Compound	Symmetry	Theory	Remark	Result
cubic LiBeN	P213	r²SCAN	-	magnetic moment 0.00 μB/formula unit
monoclinic Sr3La2As4	P21/m	r²SCAN	-	total spin moment 0.00 μB per formula unit
Mn2IrRu2PtAl2	P-4m2	PBEsol+SOC	another spin order may be lower	magnetic moment per formula unit 7.02 μB
rhombohedral Nb2Be17	R-3m	r²SCAN	-	total magnetic moment per formula unit 0.00 μB
orthorhombic CuAlSeS	I212121	r²SCAN+rVV10	-	net magnetic moment 0.00 μB per formula unit
monoclinic LaVNbO6	C2	r²SCAN	-	net magnetic moment per f.u. 1.00 μB
orthorhombic LaFe2AlO6	Imm2	PBEsol	another spin order may be lower	total magnetic moment 5.85 μB per formula unit
trigonal Co12Ni12IrAu8	P-3	r²SCAN	the magnetic order is undecided	magnetic moment per formula unit 30.70 μB
Heusler Ru2MnSi	Fm-3m	PBE	in its own antiferromagnetic order	net magnetic moment 0.00 μB/formula unit
orthorhombic AgCuFeCrO4	Pmm2	r²SCAN+U	-	total magnetic moment 0.00 μB/formula unit
tetragonal BaPt2Ge2	I4/mmm	r²SCAN	-	total magnetic moment 0.00 μB per formula unit
tetragonal CuAl3P2Se2	P-4m2	r²SCAN+rVV10	-	net moment per formula unit 0.00 μB
monoclinic AgCu8B8C31N32	Cm	r²SCANh	the magnetic order is undecided	net magnetic moment per f.u. 1.00 μB
monoclinic SrCu2Sn2Te4	Cm	r²SCAN+rVV10	-	net moment 0.00 μB/formula unit
rhombohedral MnSc2O	R3m	r²SCAN+SOC	another spin order may be lower	magnetic moment 2.37 μB/formula unit
orthorhombic MnPd3PtZn3	Pmmm	PBEsol	another spin order may be lower	magnetic moment 4.51 μB per formula unit